Simulation summary

PtTe [No. 166] by optB86b-vdW => total magnetic moment 0.00 μB/formula unit
TaV2O6 [P41] by r²SCAN+U => total magnetic moment 3.00 μB/formula unit
Rb2LiMoF6 [Fm-3m] by DFT (PBE) (remark: other calculations of this phase find no net moment) => total magnetic moment 3.0 μB/formula unit
BeB6C [No. 12] by r2SCAN meta-GGA => total magnetic moment 0.00 μB/formula unit
Ra4SnBi [No. 123] by r2SCAN meta-GGA => total magnetic moment 0.92 μB/formula unit
ScBC [No. 194] by r2SCAN meta-GGA => total magnetic moment 0.00 μB/formula unit
Fe5AgSe2 [No. 99] by r²SCAN+rVV10 => total magnetic moment 9.72 μB/formula unit
La2CuAlO6 [No. 14] by r²SCAN+U => total magnetic moment 0.00 μB/formula unit
TiV2Ru5Ge2 [P4/mbm] by r2SCAN meta-GGA => total magnetic moment 2.36 μB/formula unit
LiCaAsO4 [Cmcm] by r2SCAN meta-GGA => total magnetic moment 0.00 μB/formula unit
Ca4Sb2Te [Fd-3m] by r²SCAN+rVV10 => total magnetic moment 0.00 μB/formula unit
CaNi3 [No. 166] by r2SCAN meta-GGA => total magnetic moment 1.1 μB/formula unit
SrPd2Pt3 [No. 191] by r2SCAN meta-GGA => total magnetic moment 0.00 μB/formula unit
La5NiBi3 [No. 189] by r2SCAN meta-GGA => total magnetic moment 0.00 μB/formula unit
Ti3N2 [No. 71] by DFT (PBEsol) => total magnetic moment 0.00 μB/formula unit
Pb2O(TeO3) [No. 12] by DFT (PBE) => total magnetic moment 0.00 μB/formula unit